{"compound": "BiZnF6", "space_group": "R-3", "method": "r2SCAN", "luminous transmittance of a 10 nm thick film [%]": 73, "hyperbolic spectral bandwidth Δ(ħω) [eV]": 0.10, "average interband contribution to Im(ε) in the 800–2500 nm range": 0.00}